Computed values

Q: What does DFT (r2SCAN) give for titanium copper antimonide (Ti$_{5}$CuSb$_{3}$) (P6$_{3}$/mcm)?
A: The minimum Ti–Cu interatomic distance is 2.57 Å, the Ti–Ti nearest-neighbor distance is 2.74 Å and the minimum Ti–Sb interatomic distance is 2.77 Å.

Q: What does r2SCAN+rVV10 give for rubidium potassium actinium chloride (Rb$_{2}$KAcCl$_{6}$) (P2$_{1}$/c)?
A: The minimum Ac–Cl interatomic distance is 2.87 Å, the minimum K–Cl interatomic distance is 3.06 Å and the minimum Rb–Cl interatomic distance is 3.25 Å.